PBEsol predicts that intermetallic MnPtAgPb in #129 (remark: another spin order may be lower) has a net moment per formula unit of 4.18 μB.